Simulation summary

* Ca3PtGa3 [C2/m, #12]: DFT (r2SCAN) unscreened free-carrier plasma energy ħω_p 3.28 eV, lowest of the three principal unscreened plasma energies 2.00 eV, lowest plasmon energy 12.46 eV, Q_LSP (−ε′/ε″) at 633 nm 0.46, absorptance averaged over the solar spectrum in the opaque limit 41 %, daylight transmittance of a 10 nm film 36 %
* La2Cu2AsO2S [P4mm]: DFT (r2SCAN) unscreened free-carrier plasma energy ħω_p 2.52 eV, lowest of the three principal unscreened plasma energies 0.31 eV, lowest plasmon energy 1.22 eV, optical transparency window width ΔE above the plasmon 0.00 eV, absorptance averaged over the solar spectrum in the opaque limit 71 %, daylight transmittance of a 10 nm film 77 %
* SrCa2RhIn [P4/mmm, #123]: DFT (r2SCAN) unscreened free-carrier plasma energy ħω_p 3.37 eV, lowest of the three principal unscreened plasma energies 2.95 eV, lowest plasmon energy 9.84 eV, Q_LSP (−ε′/ε″) at 633 nm 0.02, absorptance averaged over the solar spectrum in the opaque limit 51 %, daylight transmittance of a 10 nm film 42 %
* Ta6Mo2Rh [C2/m]: DFT (r2SCAN) unscreened free-carrier plasma energy ħω_p 4.36 eV, lowest of the three principal unscreened plasma energies 3.72 eV, lowest plasmon energy 22.79 eV, absorptance averaged over the solar spectrum in the opaque limit 37 %, daylight transmittance of a 10 nm film 13 %, energy width ΔE of the hyperbolic window 0.00 eV
* CaCu5In2 [Immm]: DFT (r2SCAN) unscreened free-carrier plasma energy ħω_p 6.14 eV, lowest of the three principal unscreened plasma energies 5.99 eV, lowest plasmon energy 11.13 eV, Q_LSP (−ε′/ε″) at 633 nm 1.6, absorptance averaged over the solar spectrum in the opaque limit 23 %, daylight transmittance of a 10 nm film 39 %
* PdBiSb [P4/nmm, #129]: r2SCAN+rVV10 unscreened free-carrier plasma energy ħω_p 4.77 eV, lowest of the three principal unscreened plasma energies 4.10 eV, lowest plasmon energy 14.94 eV, Q_LSP (−ε′/ε″) at 633 nm 0.37, absorptance averaged over the solar spectrum in the opaque limit 29 %, daylight transmittance of a 10 nm film 16 %
* Sr2PtGe2 [C2/m, #12]: DFT (r2SCAN) unscreened free-carrier plasma energy ħω_p 2.61 eV, lowest of the three principal unscreened plasma energies 1.05 eV, lowest plasmon energy 12.59 eV, absorptance averaged over the solar spectrum in the opaque limit 52 %, daylight transmittance of a 10 nm film 36 %, energy width ΔE of the hyperbolic window 0.35 eV
* YZn6Ga2 [P4/mmm, #123]: DFT (r2SCAN) unscreened free-carrier plasma energy ħω_p 5.85 eV, lowest of the three principal unscreened plasma energies 5.79 eV, lowest plasmon energy 13.57 eV, Q_LSP (−ε′/ε″) at 633 nm 0.51, absorptance averaged over the solar spectrum in the opaque limit 32 %, daylight transmittance of a 10 nm film 18 %
* Y3Al2Sn4 [C2/m, #12]: DFT (r2SCAN) unscreened free-carrier plasma energy ħω_p 2.98 eV, lowest of the three principal unscreened plasma energies 2.66 eV, lowest plasmon energy 13.84 eV, absorptance averaged over the solar spectrum in the opaque limit 45 %, daylight transmittance of a 10 nm film 18 %, energy width ΔE of the hyperbolic window 0.00 eV
* Sn2SbSe [P4mm]: r2SCAN+rVV10 unscreened free-carrier plasma energy ħω_p 5.07 eV, lowest of the three principal unscreened plasma energies 3.57 eV, lowest plasmon energy 15.08 eV, Q_LSP (−ε′/ε″) at 633 nm 0.46, absorptance averaged over the solar spectrum in the opaque limit 35 %, daylight transmittance of a 10 nm film 16 %
* Ag3ZnGaAl [P21/m, #11]: DFT (r2SCAN) unscreened free-carrier plasma energy ħω_p 6.47 eV, lowest of the three principal unscreened plasma energies 5.59 eV, lowest plasmon energy 9.95 eV, Q_LSP (−ε′/ε″) at 633 nm 1.4, absorptance averaged over the solar spectrum in the opaque limit 19 %, daylight transmittance of a 10 nm film 20 %
* Sr2YPt4In3 [P-4m2, #115]: DFT (r2SCAN) unscreened free-carrier plasma energy ħω_p 3.72 eV, lowest of the three principal unscreened plasma energies 2.34 eV, lowest plasmon energy 11.32 eV, Q_LSP (−ε′/ε″) at 633 nm 0.71, absorptance averaged over the solar spectrum in the opaque limit 40 %, daylight transmittance of a 10 nm film 42 %
* Ca3Pt2Zn2As4 [P-3m1, #164]: DFT (r2SCAN) unscreened free-carrier plasma energy ħω_p 3.71 eV, lowest of the three principal unscreened plasma energies 0.47 eV, lowest plasmon energy 14.62 eV, absorptance averaged over the solar spectrum in the opaque limit 60 %, daylight transmittance of a 10 nm film 55 %, energy width ΔE of the hyperbolic window 0.44 eV
* LaCuC [C2/m, #12]: DFT (r2SCAN) unscreened free-carrier plasma energy ħω_p 3.57 eV, lowest of the three principal unscreened plasma energies 2.75 eV, lowest plasmon energy 12.61 eV, Q_LSP (−ε′/ε″) at 633 nm 0.30, absorptance averaged over the solar spectrum in the opaque limit 47 %, daylight transmittance of a 10 nm film 46 %
* Sc5Ru6Sb [Immm, #71]: DFT (r2SCAN) unscreened free-carrier plasma energy ħω_p 4.01 eV, lowest of the three principal unscreened plasma energies 3.30 eV, lowest plasmon energy 12.57 eV, absorptance averaged over the solar spectrum in the opaque limit 45 %, daylight transmittance of a 10 nm film 29 %, energy width ΔE of the hyperbolic window 0.00 eV
* CaPd3As [Imma, #74]: DFT (r2SCAN) unscreened free-carrier plasma energy ħω_p 3.68 eV, lowest of the three principal unscreened plasma energies 3.58 eV, Q_LSP (−ε′/ε″) at 633 nm 0.21, absorptance averaged over the solar spectrum in the opaque limit 44 %, daylight transmittance of a 10 nm film 27 %, energy width ΔE of the hyperbolic window 0.00 eV
* LaIr2Zn9 [I41/amd, #141]: DFT (r2SCAN) unscreened free-carrier plasma energy ħω_p 3.38 eV, lowest of the three principal unscreened plasma energies 3.31 eV, lowest plasmon energy 13.80 eV, Q_LSP (−ε′/ε″) at 633 nm 0.34, absorptance averaged over the solar spectrum in the opaque limit 36 %, daylight transmittance of a 10 nm film 23 %
* Y3Pd12Sb [P4/mmm, #123]: DFT (r2SCAN) unscreened free-carrier plasma energy ħω_p 3.09 eV, lowest of the three principal unscreened plasma energies 2.64 eV, lowest plasmon energy 9.56 eV, absorptance averaged over the solar spectrum in the opaque limit 47 %, daylight transmittance of a 10 nm film 21 %, energy width ΔE of the hyperbolic window 0.00 eV
* Sr2Ag4AuGa3 [P-4m2]: DFT (r2SCAN) unscreened free-carrier plasma energy ħω_p 5.18 eV, lowest of the three principal unscreened plasma energies 4.06 eV, lowest plasmon energy 8.61 eV, Q_LSP (−ε′/ε″) at 633 nm 1.0, absorptance averaged over the solar spectrum in the opaque limit 26 %, daylight transmittance of a 10 nm film 37 %
* YRh2Al5 [Immm, #71]: DFT (r2SCAN) unscreened free-carrier plasma energy ħω_p 4.89 eV, lowest of the three principal unscreened plasma energies 4.22 eV, lowest plasmon energy 16.22 eV, Q_LSP (−ε′/ε″) at 633 nm 0.24, absorptance averaged over the solar spectrum in the opaque limit 37 %, daylight transmittance of a 10 nm film 25 %
* LaMg2GaSi [I4mm, #107]: DFT (r2SCAN) unscreened free-carrier plasma energy ħω_p 3.66 eV, lowest of the three principal unscreened plasma energies 3.22 eV, lowest plasmon energy 13.03 eV, absorptance averaged over the solar spectrum in the opaque limit 44 %, daylight transmittance of a 10 nm film 25 %, energy width ΔE of the hyperbolic window 0.00 eV
* Ir4Zn2SnGe [P4/mmm, #123]: DFT (r2SCAN) unscreened free-carrier plasma energy ħω_p 6.39 eV, lowest of the three principal unscreened plasma energies 5.87 eV, lowest plasmon energy 20.00 eV, Q_LSP (−ε′/ε″) at 633 nm 0.02, absorptance averaged over the solar spectrum in the opaque limit 42 %, daylight transmittance of a 10 nm film 34 %
* Au2InAl [R-3m, #166]: DFT (r2SCAN) unscreened free-carrier plasma energy ħω_p 7.84 eV, lowest of the three principal unscreened plasma energies 7.53 eV, lowest plasmon energy 12.48 eV, Q_LSP (−ε′/ε″) at 633 nm 1.2, absorptance averaged over the solar spectrum in the opaque limit 19 %, daylight transmittance of a 10 nm film 19 %
* V6WRh [Cmmm, #65]: DFT (r2SCAN) unscreened free-carrier plasma energy ħω_p 5.17 eV, lowest of the three principal unscreened plasma energies 4.97 eV, lowest plasmon energy 10.87 eV, Q_LSP (−ε′/ε″) at 633 nm 0.14, absorptance averaged over the solar spectrum in the opaque limit 34 %, daylight transmittance of a 10 nm film 16 %